| Crystal | Symmetry | System | Functional | Remark | Result |
|---|---|---|---|---|---|
| Ta4MnFe3 | P4/mmm | - | DFT-r2SCAN | metallic, and in good metals electrons carry most of the heat | ratio of bulk modulus to shear modulus 2.33; longitudinal acoustic velocity 5.05 km s⁻¹; S-wave velocity VS 2.64 km s⁻¹; average sound velocity 2.95 km s⁻¹; Debye temperature 362 K; minimal lattice thermal conductivity (k_min) 0.98 W/m-K |
| CeVO4Cl | C2/m | - | r²SCAN shifted to the HSE06 gap | - | calculated energy difference ΔE (absorption onset minus band gap) 0.16 eV; threshold energy for direct absorption of 10 per micrometer 2.77 eV; α_direct at λ = 589 nm 0.00 per μm; photovoltaic efficiency limit of a 0.5 μm film from direct optical transitions 11.0 % |
| monoclinic K3Fe(CN)6 | P21/c | - | DFT-r2SCAN | - | principal component of the electric field gradient at the iron site 11.8 ×10²¹ V/m²; η of the EFG at Fe 0.28 |
| amorphous Zr33.33O66.67 (at.%) | - | Au interstitial defect (Au_i), mean over sites | DFT-HSE06 | this method missed its lab check; a learned potential made the glass | Et − EV, vertical transition +3 → +2 3.43 eV; vertical defect level below Ec, charge state +3 to +2 1.78 eV; Et − EV, vertical transition +2 → +3 0.24 eV; vertical defect level below Ec, charge state +2 to +3 4.97 eV; Et − EV, vertical transition +2 → +1 2.83 eV; vertical defect level below Ec, charge state +2 to +1 2.38 eV |